DFT results

Within r²SCAN, NaHoSiO4 (Pnma) is found to have a mean atomic volume of 12.9 Å³ per atom.
V3ICl7 (P3m1) was studied in r2SCAN+U+rVV10, where its crystallographic density Dx equals 3.19 g/cc.